Pt3Sn4 [R-3m] was studied in r²SCAN, where its Fermi-level density of states equals 0.31 per eV per atom. hexagonal TbPdAl was studied in r²SCAN, where its Fermi-level density of states equals 0.63 per eV per atom. Within r²SCAN, tetragonal Au1 C1 Cr1 Sc2 [P4/mmm, No. 123] is found to have a Fermi-level density of states of 0.38 per eV per atom. V5P3 [P63/mcm] was studied in r²SCAN, where its Fermi-level density of states equals 0.78 per eV per atom.